Computed values

Within r²SCAN, a sodium interstitial defect in melt-quenched amorphous ZrO (atomic ratio Zr:O = 33.3:66.7) (⟨…⟩ over sites) (remark: the same calculation in HSE06 failed its lab check; a learned potential made the glass) is found to have a trap level Et − Ev (1+/0) of 3.70 eV.
lanthanum nickel zinc silicide (La2Ni3ZnSi4) [P-4m2] was studied in r²SCAN (remark: metallic, and in good metals electrons carry most of the heat), where its Pugh ratio (K/G) equals 1.69, its longitudinal sound velocity vL equals 5.88 km s⁻¹, its shear-wave speed cs equals 3.38 km s⁻¹, its vm equals 3.75 km s⁻¹, its ΘD equals 439 K and its minimum lattice thermal conductivity equals 1.1 W m⁻¹ K⁻¹.
Within r²SCAN, thallium lead neptunium oxide (Tl2Pb2NpO6) [C2/m] is found to have a V/N of 20.2 Å3/atom.
Within r²SCAN, dysprosium uranium carbide (Dy4UC4) [C2/m] is found to have a shear modulus G of 70 GPa and a tensile modulus of 174 GPa.
Within r2SCAN+rVV10, CH7F5N6O2S [P-1] is found to have a ⟨V_Bader⟩(C) of 4.0 Å^3, a ⟨V_Bader⟩(H) of 2.9 Å^3, a ⟨V_Bader⟩(O) of 14.8 Å^3, a ⟨V_Bader⟩(N) of 12.9 Å^3, a ⟨V_Bader⟩(S) of 3.5 Å^3 and a ⟨V_Bader⟩(F) of 13.5 Å^3.
intermetallic La2Pt9Zn [Cmmm] was studied in r²SCAN, where its 450 nm reflectance equals 56 %, its 550 nm reflectance equals 61 %, its 633 nm reflectance equals 61 % and its 650 nm reflectance equals 61 %.
chromium titanium tungsten oxide (CrTiWO6) [P42nm] (absolute temperature 300 K) was studied in r2SCAN+U, where its 50% quantile of the κL-weighted phonon frequency distribution equals 66 cm⁻¹ and its 90% quantile of the κL-weighted phonon frequency distribution equals 213 cm⁻¹.
Within r2SCAN with HSE06 band edges, cobalt at the magnesium position in GaMg2N4P [Pmn21] is found to have a zero-phonon line energy E_ZPL for capture of an electron by the defect with charge +1 of 2.85 eV, a lattice relaxation energy for electron capture by the +1 charge state of 0.52 eV, a ⟨ħω⟩ (e⁻ capture, initial q = +1) of 86 meV, a lower bound on the Huang–Rhys factor S for electron capture in charge state +1 of 6.0, a classical energy barrier to non-radiative electron capture by the defect in charge state +1 of 2.64 eV and a peak photon energy emitted if electron capture by the +1 charge state is radiative of 2.34 eV.